Q: What does r²SCAN+rVV10 give for the (601) face of ordered Hg0.5Cd0.5Te [Pbam]?
A: The surface energy per unit area is 0.28 J m-2.

Task: estimate the r²SCAN result for the (Vac_{N}–Ge_{Al}) defect complex in wurtzite AlN [P63mc] (remark: a lower state of Ge_Al–v_N(-3) may be missing).
Answer: binding energy Eb for Ge_{Al} (q = -1) + Vac_{N} (q = -2) ⇌ (Ge_{Al}–Vac_{N}) (q = -3) (isolated defects minus complex) 3.32 eV

Task: estimate the r²SCAN result for Au4GaGe [P2/m].
Answer: ρλ product along the least favorable axis 15.3 ×10⁻¹⁶ Ω m²

Task: estimate the LDA result for ordered Rb0.5K0.5Sr0.75Ca0.25Sb [Fmm2].
Answer: average electron effective mass 0.20 m₀

Q: What does HSE06 give for ScRhZnAu [Pmmm]?
A: The computed band-gap energy is 0.00 eV.

Q: What does r²SCAN with HSE06 band edges give for O_{P} in LiBeP [P4/nmm] (in the growth that favours it most)?
A: The defect formation energy ΔHD,q (q = +1, EF = EV) is 1.16 eV, the defect formation energy ΔHD,q (q = -2, EF = EV) is 5.81 eV and the defect formation energy ΔHD,q (q = -3, EF = EV) is 8.19 eV.

Task: estimate the r²SCAN+rVV10 result for P4S10 [P-1].
Answer: elastic modulus c44 6.0 GPa, elastic modulus c55 5.2 GPa, elastic modulus c66 6.4 GPa, elastic modulus c14 1.9 GPa, elastic modulus c15 1.8 GPa and elastic modulus c16 1.3 GPa

Task: estimate the r²SCAN result for SrCa2YPt [P4/mmm].
Answer: dNN(Y–Pt) 2.73 Å, dNN(Ca–Pt) 2.88 Å and dNN(Sr–Ca) 3.97 Å

Q: What does r²SCAN with spin–orbit coupling give for RbMgVCl6 [C2]?
A: The spin-only saturation magnetization μ₀M_s is 0.09 T.

Q: What does r²SCAN give for La2Pd3Ge [Fmmm]?
A: The Fermi-level DOS projected onto La 5d orbitals (per eV per La atom) is 0.59, the Fermi-level DOS projected onto La 4f orbitals (per eV per La atom) is 0.098, the Fermi-level DOS projected onto Pd 4d orbitals (per eV per Pd atom) is 0.33, the Fermi-level DOS projected onto Ge 4s orbitals (per eV per Ge atom) is 0.029 and the Fermi-level DOS projected onto Ge 4p orbitals (per eV per Ge atom) is 1.24.

Task: estimate the HSE06 with spin–orbit coupling result for Ba3V2Se8 [R-3m].
Answer: undoped Seebeck coefficient α at 900 K (scattering rate ∝ DOS) 830 μV K⁻¹

Task: estimate the r²SCAN+U result for orthorhombic HoCrO3.
Answer: V/N 10.8 Å³ per atom